Computed values

- BeHfF6 (space group Fm-3m): PBE0 magnetic moment per formula unit 0.00 μB
- calcium iron vanadium oxide (Ca2FeVO6) (space group P4/mmm): PBE (remark: another spin order may be lower) magnetic moment per formula unit 2.95 μB
- orthorhombic cobalt diselenide: r²SCAN magnetic moment per formula unit 1.00 μB
- Ti-Ru-Cu compound Ti4Ru3Cu3 (space group P21/m): r²SCAN magnetic moment per formula unit 0.00 μB
- Nb2Te2I3Cl3 (space group P-1): r2SCAN+D4 magnetic moment per formula unit 0.00 μB
- Heusler FeCo2Si: LDA magnetic moment per formula unit 4.70 μB
- Cr3Rb3Se2S4 (space group P1): r²SCAN (remark: another spin order may be lower) magnetic moment per formula unit 9.0 μB
- barium iridium oxide (Ba2IrO4) (space group I4/mmm): r²SCAN (remark: the magnetic order is undecided) magnetic moment per formula unit 0.86 μB